DFT results

We ran DFT-r2SCAN on InAlP2 (001) covered by NiSi and found that its specific interface energy γ_i is 1.11 J m-2.
We ran DFT-r2SCAN on InP (001) covered by CoGa and found that its specific interface energy γ_i is 0.84 J m-2.
When AlGaN2 (0001) covered by V2AlC is calculated with DFT-r2SCAN, the specific interface energy γ_i is -0.02 J m-2.
When GaP (110) covered by W is calculated with DFT-r2SCAN, the specific interface energy γ_i is 1.73 J m-2.
When GaN (0001) covered by WGe2 is calculated with DFT-r2SCAN, the specific interface energy γ_i is 1.66 J m-2.
When α-Ga2O3 (0001) covered by TiC is calculated with DFT-r2SCAN, the specific interface energy γ_i is -2.88 J m-2.
When SiGe (001) covered by Hf5Ga3 is calculated with DFT-r2SCAN, the specific interface energy γ_i is 0.39 J m-2.
When La5Si3 on InP(001) is calculated with DFT-r2SCAN, the specific interface energy γ_i is -1.73 J m-2.
When Mo2C on β-Ga2O3(100) is calculated with DFT-r2SCAN, the specific interface energy γ_i is 2.56 J m-2.
When Zr2Pd on Ge(001) is calculated with DFT-r2SCAN, the specific interface energy γ_i is -0.94 J m-2.
When 4H-SiC (000-1) covered by AuGa is calculated with DFT-r2SCAN, the specific interface energy γ_i is 1.57 J m-2.
We ran DFT-r2SCAN on AlGaN2 (000-1) covered by ZrZn and found that its specific interface energy γ_i is -0.59 J m-2.
When c-BN (001) covered by Mo3Si is calculated with DFT-r2SCAN, the specific interface energy γ_i is 3.99 J m-2.
When Si (001) covered by Ta5Si3, with interfacial Hf is calculated with DFT-r2SCAN, the specific interface energy γ_i is 1.22 J m-2.
When GaN (0001) covered by HfGa2 is calculated with DFT-r2SCAN, the specific interface energy γ_i is 0.88 J m-2.
We ran DFT-r2SCAN on α-FeSi2 on Si(001), with segregated Er and found that its specific interface energy γ_i is 0.60 J m-2.
When AlN (10-10) covered by LaSn3 is calculated with DFT-r2SCAN, the specific interface energy γ_i is 1.27 J m-2.
We ran DFT-r2SCAN on GaN (0001) covered by Ag3Sb and found that its specific interface energy γ_i is 1.46 J m-2.
We ran DFT-r2SCAN on InAlP2 (110) covered by HfB2 and found that its specific interface energy γ_i is 1.63 J m-2.
We ran DFT-r2SCAN on BeTe (110) covered by LaPd3 and found that its specific interface energy γ_i is -0.13 J m-2.
When AlGaN2 (000-1) covered by ZrIr2 is calculated with DFT-r2SCAN, the specific interface energy γ_i is 1.12 J m-2.
When Na on ZnSe(001) is calculated with DFT-r2SCAN, the specific interface energy γ_i is -2.37 J m-2.